When Rb2ErInI6 [R-3] is calculated with r²SCAN+rVV10 shifted to the HSE06 gap, the refractive index at 589 nm (across c) is 2.14 and the refractive index at 589 nm (along c) is 2.08.